Simulation summary

[r2SCAN+rVV10] C₂₈H₄₀Cl₄N₂Nb (P1): principal component of the electric field gradient at the niobium site = 3.58 ×10²¹ V/m², EFG asymmetry parameter η at the Nb site = 0.65, magnitude of the Nb quadrupole coupling constant = 27.7 MHz, highest Nb NQR frequency = 4.45 MHz